DFT results

Within DFT-r2SCAN, ZnAl2Te2Se2 (space group C2) is found to have a rms displacement along one axis (Te, 0 K) of 4.0 pm and a rms displacement along one axis (Te, 300 K) of 10.3 pm.
ZrP2S6 (space group #84) was studied in DFT-r2SCAN, where its rms displacement along one axis (P, 0 K) equals 4.8 pm, its rms displacement along one axis (P, 300 K) equals 11.2 pm, its rms displacement along one axis (S, 0 K) equals 5.8 pm, its rms displacement along one axis (S, 300 K) equals 13.3 pm, its rms displacement along one axis (Zr, 0 K) equals 4.2 pm and its rms displacement along one axis (Zr, 300 K) equals 11.2 pm.
Within DFT-r2SCAN, B6P (space group R-3m) is found to have a rms displacement along one axis (B, 0 K) of 5.0 pm, a rms displacement along one axis (B, 300 K) of 5.6 pm, a rms displacement along one axis (P, 0 K) of 3.8 pm and a rms displacement along one axis (P, 300 K) of 4.9 pm.
lithium niobite (LiNbO2) was studied in DFT-r2SCAN, where its rms displacement along one axis (Li, 0 K) equals 8.6 pm, its rms displacement along one axis (Li, 300 K) equals 10.9 pm, its rms displacement along one axis (O, 0 K) equals 5.0 pm, its rms displacement along one axis (O, 300 K) equals 6.3 pm, its rms displacement along one axis (Nb, 0 K) equals 2.8 pm and its rms displacement along one axis (Nb, 300 K) equals 4.5 pm.